Simulation summary

compound & space group & system & functional & frequency at 50% cumulative lattice thermal conductivity [cm⁻¹] & frequency at 90% cumulative lattice thermal conductivity [cm⁻¹] \\
\hline
AlF$_6$Fe & R$\bar{3}$, rhombohedral & at 300 K & r2SCAN+U & 91 & 272 \\